At the DFT-r2SCAN level, ErZn₁₂ in I4/mmm shows a Tc (μ* = 0.10, no 4f moments) of 0.00 K and a Tc (μ* = 0.16, no 4f moments) of 0.00 K.